First-principles data

Q: What does PBE force theorem, mean field give for LiMn3Fe3P4 (P-6m2) (transition: Curie)?
A: The Curie point from molecular-field theory with force-theorem exchange constants is 659 K.